First-principles data

According to DFT (PBEsol), CrRuIr2 intermetallic (P4/mmm) has a unit cell volume of 53.17 Å³ and a number of atoms in the cell of 4. At the DFT (PBEsol) level, RuAl2 (I4/mmm) shows a unit cell volume of 82.09 Å³, a number of atoms in the cell of 6 and a volume per atom of 13.68 Å³. According to HSE06 hybrid DFT, barium strontium titanium oxide (BaSr3Ti4O12) (P4/mmm) has a unit cell volume of 240.2 Å³, a number of formula units Z of 1 and a volume per atom of 12.01 Å³. At the r²SCAN+rVV10 level, WMo3SeTe7 (Pm) shows a unit cell volume of 307.2 Å³, a number of formula units Z of 1 and a volume per atom of 25.60 Å³. According to PET-OMAD-S (machine-learned potential), strontium lead molybdenum oxide (SrPbMo2O8) (I-4) has a unit cell volume (24 atoms) of 349.1 Å³. According to r2SCAN meta-GGA, NpSe (Fm-3m) has a unit cell volume of 202.5 Å³ and a number of atoms in the cell of 8. At the r²SCAN+rVV10 level, thallium indium sulfide (TlIn5S6) (P21/m) shows a unit cell volume of 601.4 Å³ and a number of formula units Z of 2. According to GFN1-xTB (tight binding), AlB5N6 (Amm2) (remark: doubtful: it relaxed to a cell whose proportions differ from the given one's by over 8%) has a unit cell volume (24 atoms) of 262.2 Å³.